First-principles data

We ran r2SCAN on ZrCu4Au (space group #216) and found that its nearest neighbours (Cu–Cu) is 2.44 Å, its nearest neighbours (Cu–Au) is 2.87 Å and its nearest neighbours (Zr–Cu) is 2.87 Å.